Calculations on ZnIn2SiAs4 in I-4 with hybrid DFT (HSE06) yield a volume of the conventional unit cell (16 atoms) of 397.1 Å³ and a volume per atom of 24.82 Å³.